MgZnTe₂ in I4̄2d, tetragonal, +1% biaxial strain in the (110) plane by PBEsol → E_strained − E_unstrained 1.326 meV per atom, average in-plane stress (tensile positive) 0.695 GPa
GeBiTe₃ in R3̄, rhombohedral, +4.5% uniaxial strain along [1-100], other dimensions held by PET-OMat-S+D3(BJ) (machine-learned potential) → E_strained − E_unstrained 10.24 meV per atom, longitudinal stress in uniaxial tension (+) or compression (−) 2.025 GPa
PbCd₄Se₅ in Imm2, orthorhombic, +3.6% shear strain between [100] and [010] by r2SCAN → E_strained − E_unstrained 0.799 meV per atom, τ_shear 0.232 GPa
TlAsF₆ in R3̄, rhombohedral, +3% biaxial strain in the (11-20) plane by r2SCAN → E_strained − E_unstrained 2.973 meV per atom, average in-plane stress (tensile positive) 0.955 GPa
CdTe, +2.25% shear strain between [110] and [001] by bond-order (force field) → E_strained − E_unstrained 1.064 meV per atom, τ_shear 0.445 GPa
Sr2MnO3 in Immm, -1% uniaxial strain along [010] by SevenNet-0 (machine-learned potential) → E_strained − E_unstrained 0.601 meV per atom, longitudinal stress in uniaxial tension (+) or compression (−) -1.239 GPa
TiRh7 in Fm-3m, -2% biaxial strain in the (110) plane by PBEsol → E_strained − E_unstrained 21.18 meV per atom, average in-plane stress (tensile positive) -12.89 GPa
ScInN₂ in P3m1, trigonal, -4.5% uniaxial strain along [1-100], other dimensions held by r2SCAN → E_strained − E_unstrained 23.16 meV per atom, longitudinal stress in uniaxial tension (+) or compression (−) -10.76 GPa
LaLiSTe in R3̄m, rhombohedral, +1.5% biaxial strain in the (10-10) plane by r2SCAN → E_strained − E_unstrained 2.555 meV per atom, average in-plane stress (tensile positive) 0.961 GPa
V5Se4 in I4/m, +2.25% biaxial strain in the (001) plane, other dimensions held by r2SCAN → E_strained − E_unstrained 13.17 meV per atom, average in-plane stress (tensile positive) 5.696 GPa
CdZn₄S₂Se₃ in R3m, rhombohedral, -2.4% biaxial strain in the (0001) plane by Stillinger-Weber (force field) → E_strained − E_unstrained 10.64 meV per atom, average in-plane stress (tensile positive) -3.248 GPa
GeSi₃ in I4̄2d, tetragonal, -1.5% uniaxial strain along [100] by Tersoff (force field) → E_strained − E_unstrained 1.437 meV per atom, longitudinal stress in uniaxial tension (+) or compression (−) -1.466 GPa